Computed values

Within LDA, NaGaIn2I6 (sodium gallium indium iodide) (space group No. 148) is found to have a calculated E_g (direct) of 0.888 eV.
RbAuC2 (space group P4/mmm) was studied in HSE06, where its calculated E_g (direct) equals 3.123 eV.
Within HISS+SOC, ordered K0.5Rb0.5AlTe2 (space group No. 10) is found to have a calculated E_g (direct) of 2.823 eV.
Within r2SCAN+D3(BJ), ICl3 (iodine trichloride) (space group No. 2) (at 6 GPa) is found to have a calculated E_g (direct) of 1.590 eV.